First-principles data

* Ge, Li interstitial: HSE total magnetization for charge state q = +1 0 μB
* GaN, Ca-on-Ga substitution next to a Be-on-Ga substitution: HSE total magnetization for charge state q = 0 0 μB, total magnetization for charge state q = -1 1 μB, total magnetization for charge state q = -2 0 μB
* monoclinic HfO2 in P21/c, F-on-O substitution: HSE total magnetization for charge state q = +1 0 μB, total magnetization for charge state q = 0 1 μB, total magnetization for charge state q = -1 0 μB
* AlN, Ti-on-Al substitution next to a Ga-on-Al substitution: HSE total magnetization for charge state q = +1 0 μB, total magnetization for charge state q = 0 1 μB, total magnetization for charge state q = -1 2 μB
* zinc-blende ZnS in F-43m, Na on Zn's site next to a vacancy of S: HSE total magnetization for charge state q = +1 0 μB, total magnetization for charge state q = -1 0 μB
* Si, F interstitial next to substitutional Bi: HSE total magnetization for charge state q = +2 0 μB, total magnetization for charge state q = 0 0 μB
* tetragonal SnO, N-on-O substitution next to an In-on-Sn substitution: HSE total magnetization for charge state q = 0 0 μB, total magnetization for charge state q = -1 1 μB, total magnetization for charge state q = -2 0 μB